{"formula": "(110)-oriented Heusler Zr2TiAl surface", "case": "4.8 Å thick", "xc": "r²SCAN+D3(BJ)-ATM", "density of states within about 0.2 eV of the Fermi energy [states/eV per atom]": 1.057, "spin polarization near the Fermi level [%]": 18.83, "maximum local spin moment [μB]": 1.474}